Computed values

| compound | symmetry | functional | result |
|---|---|---|---|
| LuNiAs | P63/mmc | vdW-DF-cx | unit cell volume 102.1 Å³; number of atoms in the cell 6 |
| NiClI | R3m | DFT-LDA | unit cell volume (hexagonal axes, 9 atoms) 200.6 Å³ |
| ScCuGe | P-62m | SevenNet-0 (machine-learned potential) | unit cell volume 147.6 Å³; number of formula units Z 3; volume per atom 16.40 Å³ |
| KAlRu2O6 | Imm2 | r2SCAN meta-GGA | unit cell volume 215.9 Å³; number of formula units Z 2 |
| C22H12Te4 | P-1 | DFT-LDA | unit cell volume 906.5 Å³; number of formula units Z 2; volume per atom 11.93 Å³ |
| LiBeBr3 | Cmc21 | GGA-PBE | unit cell volume (20 atoms) 533.4 Å³ |
| Cd3Hg5Se4Te4 | R3m | PET-OMat-S (machine-learned potential) | unit cell volume (hexagonal axes) 1612 Å³; number of formula units Z 3 |
| InTiVF6 | C2/c | r2SCAN+U | unit cell volume 610.9 Å³; number of atoms in the cell 36 |
| FeTe | P63/mmc | PET-OMat-S (machine-learned potential) | unit cell volume 76.25 Å³; number of atoms in the cell 4 |
| La5Cu | P4/mmm | GGA-PBEsol | unit cell volume 178.9 Å³; number of atoms in the cell 6; volume per atom 29.82 Å³ |
| LiNbO3 | Cmcm | GGA-PBE | unit cell volume (Z = 4) 286.1 Å³ |
| ZnCrF4 | P21/c | r2SCAN+U | unit cell volume 582.2 Å³; number of formula units Z 8 |
| V5CrRu4 | P4/mmm | r2SCAN+rVV10 | unit cell volume 129.8 Å³; number of atoms in the cell 10 |
| WAl | P4/nmm | SOGGA | unit cell volume 60.65 Å³; number of formula units Z 2 |
| Ta2CrCu | Fm-3m | LAK | unit cell volume (16 atoms) 247.8 Å³ |
| HfTi2Pd9 | P4/mmm | r2SCAN meta-GGA | unit cell volume (12 atoms) 181.2 Å³ |
| CaSi2B2O8 | Pnma | revPBE | unit cell volume 577.2 Å³; number of atoms in the cell 52 |
| Hf3Sc5In | Imm2 | r2SCAN meta-GGA | unit cell volume (18 atoms) 415.9 Å³ |
| Ta3Mo | Fm-3m | GGA-PBEsol | unit cell volume (Z = 4) 271.6 Å³; volume per atom 16.97 Å³ |
| Hf3ZrGe4Sb4 | I4mm | r2SCAN+SOC | unit cell volume 499.7 Å³; number of formula units Z 2 |
| Ba2CaMoO6 | I4/m | GGA-PBEsol | unit cell volume 289.0 Å³; number of atoms in the cell 20 |
| BaK2S2 | P-3m1 | r2SCAN+D3(BJ) | unit cell volume 160.4 Å³; number of formula units Z 1 |
| YScS3 | Pnma | r2SCAN meta-GGA | unit cell volume (Z = 4) 426.2 Å³; volume per atom 21.31 Å³ |
| VAl | P4/mmm | PET-MAD-S 1.6 (machine-learned potential) | unit cell volume (Z = 1) 28.22 Å³; volume per atom 14.11 Å³ |